Co3Sn2AgIn2 intermetallic (#160) / DFT-LDA (remark: another spin order may be lower) / net moment per formula unit: 1.03 μB
yttrium platinum hydride YPt3H (#221) / r2SCAN meta-GGA / net moment per formula unit: 0.00 μB
Li7Rh intermetallic (#35) / r2SCAN meta-GGA / net moment per formula unit: 0.00 μB
Sr4CoAu intermetallic (#123) / r2SCAN meta-GGA (remark: another spin order may be lower) / net moment per formula unit: 1.59 μB